First-principles data

compound  space group  case  lab value  method  remark  result
tetragonal BiInNi2Ti2  I-42d, tetragonal  -  -  PET-OMat-S (machine-learned potential)  -  E_form -0.3 eV atom⁻¹
rhombohedral calcium hafnate (CaHfO3)  R-3c, rhombohedral  -  CaHfO3 (Pnma): formation enthalpy = -433 kcal/mol, or -3.755 eV/atom (298 K)  DFT-r2SCAN  -  distance to the convex hull 32 meV/atom; E_coh 7.02 eV atom⁻¹; crystal density 6.85 g/cc; formation energy E_f calculated with spin–orbit coupling (SOC) -3.620 eV atom⁻¹
C15 Cr2Nb  -  -  -  AM05  without LO-TO splitting  top zone-centre optical mode 413 cm⁻¹
orthorhombic SnSr (001)  Cmcm, orthorhombic  terminated by SnSr over SnSr  -  DFT-r2SCAN  -  perpendicular relaxation of the outermost strontium atoms away from the slab's central plane 0.21 Å; perpendicular relaxation of the outermost tin atoms away from the slab's central plane 0.16 Å